Calculated properties

DFT-PBEsol run on Ba2RuNbO6 [I4/mmm] finished: unit cell volume = 261.0 Å³, number of atoms in the cell = 20
r²SCAN+rVV10 run on Zr2Ni3ZnGa2 [P-4m2] finished: unit cell volume = 114.1 Å³, number of formula units Z = 1, volume per atom = 14.26 Å³
MACE-MPA-0 (machine-learned potential) run on AgCuSn2 [P3m1] finished: unit cell volume (Z = 1) = 86.73 Å³
DFT-r2SCAN run on MgAgAlSe3 [Cm] finished: unit cell volume (12 atoms) = 302.0 Å³
DFT-r2SCAN run on W3Mo2Si10 [Fmmm] finished: unit cell volume (60 atoms) = 804.7 Å³
r²SCAN+D3(BJ)-ATM run on cubic perovskite KNbO3 finished: unit cell volume (5 atoms) = 63.48 Å³
DFT-r2SCAN run on Ba2H3PO4(HPO3)2 [P1] finished: unit cell volume = 266.8 Å³, number of formula units Z = 1
LAK run on ScInGa2O6 [R3] (remark: doubtful: the cell isn't fully relaxed) finished: unit cell volume (hexagonal axes, Z = 3) = 334.7 Å³
DFT-r2SCAN run on BaMgAg2Ga [Imm2] finished: unit cell volume (Z = 2) = 249.0 Å³
r²SCAN+rVV10 run on BiAuS2 [C2/c] finished: unit cell volume = 400.5 Å³, number of formula units Z = 4
r²SCAN+SOC run on TaVCN [P6_3mc] finished: unit cell volume (Z = 2) = 80.50 Å³
MEAM (force field) run on PtNi7 [P-6m2] finished: unit cell volume = 92.09 Å³, number of atoms in the cell = 8